Q: What does SevenNet-0 (machine-learned potential) give for rhombohedral PdNiGe2Si2 (space group R-3m) (remark: doubtful: it relaxed to a cell whose proportions differ from the given one's by over 8%)?
A: The lowest ω_opt(Γ) (< 0 if imaginary) is 38.90 cm^-1.

Task: estimate the DFT-PBEsol result for orthorhombic magnesium silicon arsenide (MgSiAs2) (space group Pna21).
Answer: lowest ω_opt(Γ) (< 0 if imaginary) 56.16 cm^-1, mean electronic dielectric constant ε∞ 10.14 and static refractive index n(0) averaged over directions 3.184

Q: What does DFT-PBEsol give for trigonal GaAl3As3Sb (space group P3m1) ((0001) in-plane biaxial strain of -1.2%)?
A: The lowest ω_opt(Γ) (< 0 if imaginary) is 41.26 cm^-1.

Task: estimate the DFT (LDA) result for trigonal NiCuSb2 (space group P-3m1).
Answer: lowest ω_opt(Γ) (< 0 if imaginary) 118.6 cm^-1

Task: estimate the PET-OMat-S (machine-learned potential) result for tetragonal Cu3Bi (space group I4/mmm).
Answer: lowest ω_opt(Γ) (< 0 if imaginary) 45.52 cm^-1

Task: estimate the PET-OMat-S (machine-learned potential) result for Na2Se (space group Fdd2).
Answer: lowest ω_opt(Γ) (< 0 if imaginary) 20.90 cm^-1

Task: estimate the DFT-r2SCAN result for tetragonal EuAgSeF (space group P4/nmm) (+2% [110] uniaxial strain).
Answer: lowest ω_opt(Γ) (< 0 if imaginary) 40.52 cm^-1

Q: What does PET-MAD-S 1.6 (machine-learned potential) give for trigonal Sc2PtGa3 (space group P3m1)?
A: The lowest ω_opt(Γ) (< 0 if imaginary) is 99.51 cm^-1.

Q: What does DFT-HSE06 give for trigonal Co2Zn2Ge (space group P-3m1)?
A: The lowest ω_opt(Γ) (< 0 if imaginary) is 118.2 cm^-1.

Q: What does DFT-r2SCAN give for tetragonal beryllium selenide (BeSe) (space group P42/mnm)?
A: The lowest ω_opt(Γ) (< 0 if imaginary) is 41.49 cm^-1, the average lattice thermal conductivity at 300 K is 38.86 W/(m K), the κL perpendicular to c at 300 K is 30.97 W/(m K), the lattice thermal conductivity in the c direction at 300 K is 54.64 W/(m K) and the direction-averaged lattice contribution to the thermal conductivity at 300 K with every element isotopically pure is 50.34 W/(m K).

Q: What does r2SCAN+rVV10 give for Ge2S3Te (space group P3m1)?
A: The lowest ω_opt(Γ) (< 0 if imaginary) is 21.69 cm^-1.

Task: estimate the r2SCAN+rVV10 result for monoclinic CdAu2F8 (space group C2/m) (constrained to the MgAu2F8 lattice).
Answer: lowest ω_opt(Γ) (< 0 if imaginary) -65.17 cm^-1

Task: estimate the DFT-HSE06 result for monoclinic Be3ZnSeTe3 (space group Pm).
Answer: lowest ω_opt(Γ) (< 0 if imaginary) 58.14 cm^-1

Q: What does PET-OMat-S (machine-learned potential) give for Ru5Ir (space group P-62m)?
A: The lowest ω_opt(Γ) (< 0 if imaginary) is 159.8 cm^-1.

Task: estimate the DFT-PBEsol result for tetragonal In5P4Sb (space group I-4m2) ((001) in-plane biaxial strain of -1%).
Answer: lowest ω_opt(Γ) (< 0 if imaginary) 34.48 cm^-1

Q: What does PET-OMat-S (machine-learned potential) give for hexagonal lithium monoboride (LiB) (space group P63/mmc) (constrained to the IrB lattice)?
A: The lowest ω_opt(Γ) (< 0 if imaginary) is -409.0 cm^-1.

Task: estimate the MACE-MPA-0 (machine-learned potential) result for orthorhombic Ag10PtAu (space group Fmmm).
Answer: lowest ω_opt(Γ) (< 0 if imaginary) 42.19 cm^-1

Q: What does MACE-MPA-0 (machine-learned potential) give for tetragonal In5P2Bi3 (space group I-4m2)?
A: The lowest ω_opt(Γ) (< 0 if imaginary) is 23.73 cm^-1.

Q: What does vdW-DF-C09 give for orthorhombic Al2BiSbO8 (space group Immm)?
A: The lowest ω_opt(Γ) (< 0 if imaginary) is 45.95 cm^-1.

Q: What does HSE03 give for orthorhombic palladium monosilicide ((100) in-plane biaxial strain of -3.6%)?
A: The lowest ω_opt(Γ) (< 0 if imaginary) is 96.81 cm^-1.

Task: estimate the DFT-r2SCAN result for tetragonal AgAlSiSe4 (space group I-4).
Answer: lowest ω_opt(Γ) (< 0 if imaginary) 50.52 cm^-1, average lattice thermal conductivity at 300 K 2.042 W/(m K), κL perpendicular to c at 300 K 2.053 W/(m K), lattice thermal conductivity in the c direction at 300 K 2.020 W/(m K) and direction-averaged lattice contribution to the thermal conductivity at 300 K with every element isotopically pure 2.067 W/(m K)

Task: estimate the rVV10 result for monoclinic Ac3H3I2ClBr3 (space group Cm).
Answer: lowest ω_opt(Γ) (< 0 if imaginary) 43.93 cm^-1

Task: estimate the HISS result for InRh2NiC (space group P4/mmm).
Answer: lowest ω_opt(Γ) (< 0 if imaginary) 125.3 cm^-1

Q: What does DFT-PBEsol give for ZnCd4S2Se3 (space group R3m) (-1% biaxial strain in the (0001) plane)?
A: The lowest ω_opt(Γ) (< 0 if imaginary) is 24.70 cm^-1.

Q: What does rVV10 give for triclinic Al4Te3SeAt4 (space group P1) (at 0.5 GPa)?
A: The lowest ω_opt(Γ) (< 0 if imaginary) is 24.42 cm^-1.

Q: What does MACE-MPA-0 (machine-learned potential) give for orthorhombic SrCaCdAsSb (space group Cmc21) (-2% [100] uniaxial strain)?
A: The lowest ω_opt(Γ) (< 0 if imaginary) is 43.94 cm^-1.

Q: What does PET-OMat-S (machine-learned potential) give for orthorhombic Cd3Zn2Se2Te3 (space group Imm2) ((010) in-plane biaxial strain of -1%)?
A: The lowest ω_opt(Γ) (< 0 if imaginary) is 30.15 cm^-1.

Q: What does r2SCAN+D3(BJ)-ATM give for monoclinic Li2In2Se3Te (space group C2)?
A: The lowest ω_opt(Γ) (< 0 if imaginary) is 57.42 cm^-1, the mean electronic dielectric constant ε∞ is 5.706 and the static refractive index n(0) averaged over directions is 2.389.

Q: What does SevenNet-0 (machine-learned potential) give for rhombohedral Lu2Ru3Pt (space group R-3m) (constrained to the La2Ru3Pt lattice)?
A: The lowest ω_opt(Γ) (< 0 if imaginary) is -66.76 cm^-1.

Q: What does PET-OMat-S (machine-learned potential) give for orthorhombic Rb2PtSe2 (space group Immm)?
A: The lowest ω_opt(Γ) (< 0 if imaginary) is 45.21 cm^-1.

Q: What does PET-OMAD-S (machine-learned potential) give for SrYAl4 (space group F-43m) (-1% biaxial strain in the (110) plane)?
A: The lowest ω_opt(Γ) (< 0 if imaginary) is 129.3 cm^-1.

Task: estimate the DFT-r2SCAN result for Ag2PbS3 (space group Cmc21) (on the lattice of Ag2GeS3) (remark: doubtful: this method may have relaxed the cell to another structure than the given one).
Answer: lowest ω_opt(Γ) (< 0 if imaginary) 26.52 cm^-1